Computed values

r²SCAN predicts that BaPoTeO₆ (space group P312) has a ΔH_f of -1.6 eV per atom.
r2SCAN+rVV10 gives CaGaAlSe₂S₂ (space group P2₁) a ΔH_f of -1.4 eV per atom.